{"formula": "C7H16N2O4", "sg": "P2_1, monoclinic", "xc": "r2SCAN + spin-orbit coupling", "r2SCAN+SOC band gap [eV]": 5.26}